Q: What does r2SCAN+rVV10 give for ZnSb2F12 (space group P-1)?
A: The mh* (DOS) is 16 mₑ, the effective density of states in the valence band at 300 K is 1.6e+21 per cm³ and the energy separation ΔE to the next valence band is 0.00 eV.

Q: What does r2SCAN+rVV10 give for CrAt2 (space group #12)?
A: The mh* (DOS) is 5.2 mₑ, the effective density of states in the valence band at 300 K is 3e+20 per cm³ and the VB1–VB2 splitting in the spin channel of the VBM is 0.56 eV.

Task: estimate the r2SCAN+U+rVV10 result for MnCO7S (space group #11).
Answer: mh* (DOS) 13 mₑ, effective density of states in the valence band at 300 K 1.2e+21 per cm³ and VB1–VB2 splitting in the spin channel of the VBM 0.11 eV

Q: What does r2SCAN+rVV10 give for Sr(OH)2·H2O (space group #26)?
A: The mh* (DOS) is 4.9 mₑ, the effective density of states in the valence band at 300 K is 2.7e+20 per cm³ and the energy separation ΔE to the next valence band is 0.04 eV.

Task: estimate the r²SCAN result for Sn2Hf3S8 (space group #12).
Answer: mh* (DOS) 0.89 mₑ, effective density of states in the valence band at 300 K 2.1e+19 per cm³ and energy separation ΔE to the next valence band 0.90 eV

Task: estimate the r2SCAN+rVV10 result for C4H8CuN2O6 (space group #14).
Answer: mh* (DOS) 10 mₑ, effective density of states in the valence band at 300 K 8.1e+20 per cm³ and VB1–VB2 splitting in the spin channel of the VBM 0.41 eV

Task: estimate the r2SCAN+U+rVV10 result for C4H8N2NiO6 (space group #14).
Answer: mh* (DOS) 13 mₑ, effective density of states in the valence band at 300 K 1.2e+21 per cm³ and VB1–VB2 splitting in the spin channel of the VBM 0.21 eV

Task: estimate the r2SCAN+rVV10 result for Hg2PBr (space group #51).
Answer: mh* (DOS) 1.4 mₑ, effective density of states in the valence band at 300 K 4.2e+19 per cm³ and energy separation ΔE to the next valence band 0.08 eV

Task: estimate the r2SCAN+rVV10 result for ordered Hf0.5Zr0.5S2 (space group #12).
Answer: mh* (DOS) 3.0 mₑ, effective density of states in the valence band at 300 K 1.3e+20 per cm³ and energy separation ΔE to the next valence band 0.02 eV